DFT results

Task: estimate the DFT-r2SCAN result for AgF₂ (silver(II) fluoride) [Pbcn, #60].
Answer: volume of the unit cell (24 atoms) 331.6 Å³